{"compound": "CsMnF6", "space_group": "#166", "method": "PBEsol+DMFT", "largest long-lived d-shell local moment in the paramagnetic state [μ_B]": 2.847, "largest instantaneous d-shell moment m_inst [μ_B]": 3.069}